Calculated properties

Y2CeRb3Te6 (space group C2/m, #12) | HSE06 | theoretical band gap 2.1 eV
CsLiTeBr6 (space group P312) | HSE12 | theoretical band gap 3.6 eV
Sn7Rh2Y3 (space group Cmmm, #65) | r²SCAN | theoretical band gap 0.0 eV
KLaReTcO6 (space group C2/m) | HSE06 | theoretical band gap 1.8 eV
AlIn2As3 (space group I-4m2, #119) | HSE06 | theoretical band gap 1.1 eV
GaInCaF6 (space group P312, #149) | HSE06 | theoretical band gap 4.8 eV
IrCsF6 (space group R-3m, #166), +1.5% [0001] uniaxial strain | GGA-PBEsol | theoretical band gap 0.0 eV
InAlN2 (space group Pna21) | GW (G0W0@r2SCAN) | theoretical band gap 3.1 eV [observed: Al0.5In0.5N (alloy, wurtzite, P63mc): optical gap 2.56 eV (film, sputtered on sapphire, degenerate n-type 10^20-10^21 cm-3, Burstein-Moss shifted)]
Zn7MgO8 (space group Cm, #8), under biaxial strain of +1.6% in the (100) plane | HSE06@PBE | theoretical band gap 2.8 eV
NiAl2TeO6 (space group C2/c) | HSE06 | theoretical band gap 3.9 eV
Ag3SrF12 (space group R-3c, #167) | HSE06 | theoretical band gap 0.0 eV
V3Fe2P6O24Te (space group P1, #1) | HSE06 | theoretical band gap 1.8 eV